Calculated properties

We ran r2SCAN meta-GGA on InKO₆Se₂ (space group #62) and found that its avg. Bader vol. (K) is 19.0 Å³, its avg. Bader vol. (In) is 11.6 Å³, its avg. Bader vol. (Se) is 16.5 Å³ and its avg. Bader vol. (O) is 15.3 Å³.
When zinc-blende beryllia is calculated with r2SCAN meta-GGA (remark: signs depend on the cell's orientation), the piezoelectric constant d14 is -0.2 pC/N.
We ran r2SCAN+DMFT at 600 K with a fixed double counting on the manganese cobalt germanide MnCoGe₄ (space group #87) and found that its proportion of states on the magnetic ions at the poorer edge of the DMFT band gap, defined as 0 if the gap is absent or set by a broad band is 0.00 % and its average long-lived magnetic moment of the Mn atoms from DMFT is 2.63 μB.
We ran HSE06 hybrid DFT on GdNbO4 (space group I41/amd) and found that its formation energy per atom is -3.16 eV per atom.
We ran r2SCAN+rVV10 on Mg2Sn2AsP3 (space group C2) and found that its me* (DOS) is 0.16 m_e, its NC (300 K) is 1.5e+18 per cm³, its energy separation to the next conduction band is 0.21 eV, its mh* is 0.57 m_e, its density of states effective mass of holes is 0.74 m_e and its valence-band effective DOS at room temperature is 1.6e+19 per cm³.
When TiTaC2 (space group P4/mmm) is calculated with PBEsol+SOC, the superconducting transition temperature for μ* = 0.10 is 3.6 K and the superconducting transition temperature for μ* = 0.16 is 0.95 K.
We ran r2SCAN meta-GGA on the Mg-Pt-Ag compound Mg₆PtAg₅ (space group #65) and found that its B0 is 77 GPa.
When Ca11Al14O32 (space group C2) is calculated with G0W0 from r2SCAN, before the exciton, the calculated fundamental gap from G0W0 without electron–hole interaction is 6.14 eV.
We ran PBEsol+DMFT on a neutral Co vacancy in CoPd6Zn (space group P4/mmm) (32-atom cell) and found that its largest long-lived d-shell local moment in the paramagnetic state is 1.886 μB and its maximum equal-time d-shell moment is 1.990 μB.
We ran r2SCAN+rVV10 on AgCd2InS4 (space group Cm) and found that its electron m* (∥ b) is 0.14 m_e, its me* (⊥ bc) is 0.15 m_e and its me* along c is 0.16 m_e.
When the indium tin fluoride InSnF₃ (space group #11) is calculated with r2SCAN+rVV10, the 5s orbital population per In atom (occupied states) is 1.6, the VBM-referenced center of mass of the occupied In 5s partial DOS is -2.51 eV, the 5p orbital population per In atom (occupied states) is 0.7, the VBM-referenced center of mass of the occupied In 5p partial DOS is -4.01 eV, the 5s orbital population per Sn atom (occupied states) is 1.6 and the VBM-referenced center of mass of the occupied Sn 5s partial DOS is -4.83 eV.
We ran r2SCAN with HSE06 band edges on a Mg antisite on the In site in silver magnesium indium sulfide AgMg₂InS₄ (space group #121) and found that its zero-phonon line energy E_ZPL for capture of an electron by the defect with charge 0 is 2.15 eV.
We ran Stillinger-Weber (force field) on Cd₅SSe₅Zn (space group #146) (+1% (0001) biaxial strain, out-of-plane dimension fixed) and found that its energy relative to the unstrained structure is 2.233 meV atom⁻¹ and its mean biaxial stress (tension positive) is 1.341 GPa.
We ran SevenNet-0 (machine-learned potential) on the Mg-Pt-Zn compound Mg₃Pt₃Zn₂ (space group #71) (+1.5% (001) biaxial strain, out-of-plane dimension fixed) and found that its energy relative to the unstrained structure is 5.432 meV atom⁻¹ and its mean biaxial stress (tension positive) is 3.513 GPa.
We ran r2SCAN meta-GGA on Eu3Mg5Ge5 (space group Pnma) and found that its volume is 22.8 Å3/atom.
When CaPtGa (space group P63/mmc) is calculated with r2SCAN meta-GGA, the avg. Bader vol. (Ca) is 13.4 Å³, the avg. Bader vol. (Pt) is 31.0 Å³ and the avg. Bader vol. (Ga) is 18.8 Å³.
We ran r2SCAN meta-GGA on the N-terminated diamond(001)/La₃Se₄ interface and found that its energy per unit interface area is 2.37 J m-2.
When the lithium lead samarium chloride LiPbSmCl₆ (space group #163) is calculated with r2SCAN+rVV10 (remark: 4f levels left out), the E above hull is 59 meV atom⁻¹, the crystallographic density Dx is 3.94 g cm⁻³ and the formation enthalpy with spin-orbit coupling is -2.091 eV per atom.
When the rubidium silver thorium chloride RbAgThCl₆ (space group #163) is calculated with r2SCAN+rVV10, the electric field gradient Vzz at Rb is -1.81 ×10²¹ V/m², the quadrupole asymmetry parameter for rubidium is 0.00, the Rb NQCC (absolute value) is 5.83 MHz, the position of the highest-frequency peak in the rubidium NQR spectrum is 2.92 MHz, the electric field gradient Vzz at Ag is 0.007 ×10²¹ V/m² and the quadrupole asymmetry parameter for silver is 0.00.
We ran r2SCAN meta-GGA on potassium tetraperoxovanadate (K₃V(O₂)₄) (space group #121) and found that its electron band mass is 6.40 m_e.
We ran r2SCAN meta-GGA on ordered BaMg₀.₈Zn₀.₂ (space group #123) and found that its avg. Bader vol. (Ba) is 35.6 Å³, its avg. Bader vol. (Mg) is 45.9 Å³ and its avg. Bader vol. (Zn) is 40.6 Å³.
When a Sn antisite on the Ga site in gallium tin oxide Ga₄SnO₇ (space group #31) (4b site (0.24, 0.68, 0.02)) is calculated with HSE06 hybrid DFT, the E(+/−) - E_VBM is 2.54 eV and the E_CBM - E(+/−) is 1.36 eV.
When the magnesium palladium indium antimonide Mg₂Pd₂InSb₃ (space group #186) is calculated with r2SCAN+rVV10, the net magnetization is 0.00 μB per atom.
When the strontium aluminum vanadium oxide Sr₂AlVO₅ (space group #46) (at a temperature of 600 K) is calculated with r2SCAN+U, the cubic anharmonicity of the forces at classical thermal amplitudes as a percentage of the harmonic term is 21, the Γ_4ph as a percentage of Γ_total for heat-carrying phonons is 12 and the wave-like tunneling share of κL in percent is 25.
When the Ca-Rh-Sn compound CaRh₃Sn₂ (space group #191) is calculated with r2SCAN meta-GGA, the volume is 19.7 Å3/atom.
When BaO₉Te₄ (space group #15) is calculated with r2SCAN shifted to the HSE06 gap, the static index of refraction (electronic only) is 2.02, the optical permittivity ε_opt is 4.09, the n(589 nm) is 2.08, the double refraction at long wavelengths is 0.140, the Δn(589 nm) is 0.159 and the Abbe's number is 25.
We ran r2SCAN+rVV10 with HSE06 band edges on Ti at the Al position in aluminium selenide (Al₂Se₃) (space group #9) (Wyck. 4a, frac. coords. 0.03 0.25 0.5) and found that its zero-phonon line energy E_ZPL for capture of an electron by the defect with charge +1 is 1.89 eV, its Franck–Condon shift for electron capture at charge +1 is 0.31 eV, its mean phonon energy ħω for electron capture at q = +1 is 33 meV, its lower limit of the Huang-Rhys parameter for electron capture at q = +1 is 9.4, its classical electron capture barrier for charge state +1 is 1.98 eV and its emission peak energy for radiative electron capture in charge state +1 is 1.57 eV.
We ran r2SCAN meta-GGA on the zirconium gold sulfide Zr₃AuS (space group #63) and found that its volume is 20.2 Å3/atom.
When the (0001) face of titanium selenide Ti₂Se₃ (space group #148) (half a layer of Ti termination above 3 Se) is calculated with r2SCAN meta-GGA, the γ_surf is 0.63 J m-2.
We ran r2SCAN+rVV10 on C12H8CdI2N4O (space group P21) and found that its 2p orbital population per N atom (occupied states) is 3.4, its VBM-referenced center of mass of the occupied N 2p partial DOS is -4.61 eV, its 1s orbital population per H atom (occupied states) is 0.7, its VBM-referenced center of mass of the occupied H 1s partial DOS is -6.25 eV, its 5p orbital population per I atom (occupied states) is 5.7 and its VBM-referenced center of mass of the occupied I 5p partial DOS is -0.47 eV.
When the Ca-Pd-Ag compound Ca₅PdAg₂ (space group #55) is calculated with r2SCAN meta-GGA, the electric field gradient Vzz at Pd is -8.42 ×10²¹ V/m², the quadrupole asymmetry parameter for palladium is 0.16, the Pd NQCC (absolute value) is 134 MHz, the position of the highest-frequency peak in the palladium NQR spectrum is 40.1 MHz, the electric field gradient Vzz at Ag is -1.86 ×10²¹ V/m² and the quadrupole asymmetry parameter for silver is 0.80.
When GeLa₄S₂Sb (space group #10) is calculated with r2SCAN+rVV10, the intraband plasma frequency is 3.16 eV, the Fermi velocity vF (rms) is 6.21 ×10⁵ m/s, the figure of merit ρ0λ is 30.7 ×10⁻¹⁶ Ω m², the plasma frequency along the direction where it is lowest is 3.07 eV, the largest intraband plasma frequency is 3.23 eV and the ρλ product along the best axis is 29.3 ×10⁻¹⁶ Ω m².